First-principles data

| Formula | Space group | Case | Functional | Remark | Result |
|---|---|---|---|---|---|
| Cd<sub>3</sub>Te<sub>2</sub>S | P3m1, trigonal | - | r2SCAN+rVV10 | - | m* of holes parallel to the (001) plane 0.45 m_0; hole effective mass along the c axis 4.0 m_0 |
| Pr<sub>3</sub>MoO<sub>7</sub> | P2<sub>1</sub>2<sub>1</sub>2<sub>1</sub>, orthorhombic | - | r2SCAN+U | - | total magnetic moment μ<sub>tot</sub> excluding 4f electrons 0.00 μB per formula unit |
| Ce<sub>3</sub>P<sub>2</sub>Te | P-3m1, trigonal | (10-12)-oriented surface | RPBE | - | RPBE adsorption energy of N -0.27 eV |
| Cr<sub>3</sub>TaS<sub>8</sub> | P-6m2, hexagonal | - | r²SCAN | - | shear modulus μ 22 GPa; tensile modulus 55 GPa |
| Ti4InAlN2 | P-6m2 | - | r²SCAN | - | unscreened Drude plasma energy 3.46 eV; lowest bare plasma energy over all polarisations 2.79 eV; lowest plasmon energy ħω_pl 14.78 eV; solar absorptance α<sub>s</sub> (opaque) 47 %; T<sub>lum</sub> (film thickness 10 nm) 21 %; width of the energy range where the principal components of Re ε differ in sign 0.00 eV |
| PbBi4Ta2O11Te | P21 | - | r²SCAN | - | net magnetic moment μ 0.00 μ_B/atom |
| Zr2Cd | P63/mmc | - | MACE-MPA-0 (machine-learned potential) | - | lowest ω<sub>opt</sub>(Γ) (< 0 if imaginary) 45.01 cm^-1 |
| Gd<sub>4</sub>Al<sub>4</sub>O<sub>11</sub> | Pm, monoclinic | - | r²SCAN | - | average QTAIM atomic volume of Gd 14.1 Å³; average QTAIM atomic volume of Al 4.9 Å³; average QTAIM atomic volume of O 11.8 Å³ |
| V<sub>5</sub>Ge | Cmmm, orthorhombic | - | r²SCAN | - | ρλ along the worst axis 14.6 ×10⁻¹⁶ Ω m² |
| Sr<sub>6</sub>MnN<sub>5</sub> | P6<sub>3</sub>/mcm, hexagonal | - | r²SCAN | - | net magnetic moment μ 0.00 μ_B/atom |
| chalcopyrite CdSiSb<sub>2</sub> | - | - | HSE06+D3 | - | ΔE<sub>f</sub> 0.08 eV/atom |
| Tl<sub>3</sub>VSe<sub>4</sub> | I-43m, cubic | hole-type charge carriers | r2SCAN+SOC | - | thermoelectric power at 900 K and a carrier density of 1e+18 cm⁻³ 814 μV K⁻¹; thermoelectric power at 900 K and a carrier density of 1e+19 cm⁻³ 617 μV K⁻¹; thermoelectric power at 900 K and a carrier density of 1e+20 cm⁻³ 418 μV K⁻¹; thermoelectric power at 900 K and a carrier density of 1e+21 cm⁻³ 221 μV K⁻¹ |
| zirconium disulfide/WSeTe vdW heterojunction | - | - | r2SCAN+rVV10 with HSE06 band edges | unreliable, as it has next to no gap; this method failed a lab check: barrier for holes | valence-band offset (WSeTe minus ZrS<sub>2</sub>) 1.805 eV |
| Hf2Fe2Al | Cmmm | - | r²SCAN | - | volume per atom 16.6 Å3/atom |
| HfZr<sub>3</sub>Rh<sub>2</sub> | P4mm, tetragonal | - | r²SCAN | metallic, and in good metals electrons carry most of the heat | ratio of bulk to shear moduli (K/G) 2.59; longitudinal sound velocity 4.79 km s⁻¹; transverse wave speed c<sub>T</sub> 2.42 km s⁻¹; Debye-averaged speed of sound 2.71 km s⁻¹; Debye temp. 302 K; lower limit of lattice thermal conductivity 0.75 W/mK |
| Mn<sub>2</sub>CoAl | F-43m, cubic | shear strain of +1.5% between the [110] and [001] directions | r²SCAN | doubtful: the run may have ended in a false, metastable or unconverged electronic or spin state | maximum local spin moment 3.660 Bohr magnetons |
| In<sub>2</sub>V<sub>2</sub>O<sub>7</sub> | Cm, monoclinic | - | r2SCAN+U | - | net magnetic moment μ 0.18 μ_B/atom |
| TaPd<sub>2</sub>Zn | P4/mmm, tetragonal | - | r²SCAN | - | a-axis length 2.831 Å; lattice constant c 7.470 Å; D<sub>calc</sub> 12.73 g/cc; nearest-neighbor distance averaged over all atoms 2.695 Å; closest atom–atom distance 2.651 Å |
| B2 PdAl | Pm-3m | - | PBE+D3 | - | volume per atom 14.0 Å3/atom |
| In<sub>6</sub>Ga<sub>2</sub>Bi | C2/m, monoclinic | - | r²SCAN | - | elastic stiffness C46 2.1 GPa |
| ScTi<sub>2</sub>Zn<sub>3</sub> | P4/mmm, tetragonal | - | r²SCAN | - | Néel transition temperature 150 K; mean-field ordering temperature 255 K; width of the magnon spectrum 311 meV |
| CrHfPt<sub>6</sub> | P4/mmm, tetragonal | - | PBEsol | - | D<sub>calc</sub> 19.14 g/cc; nearest-neighbor distance averaged over all atoms 2.760 Å; a-axis length 3.932 Å; lattice constant c 7.860 Å; ⟨d⟩ from the Hf site to its 12 NNs 2.798 Å |
| La2Au17 | R-3m | - | r²SCAN | - | La 5d contribution to N(E<sub>F</sub>) in states per eV per La atom 0.74; La 4f contribution to N(E<sub>F</sub>) in states per eV per La atom 0.13; Au 5d contribution to N(E<sub>F</sub>) in states per eV per Au atom 0.10 |
| Cu<sub>3</sub>Al | P6<sub>3</sub>/mmc, hexagonal | - | r²SCAN | - | maximum phonon energy 39 meV |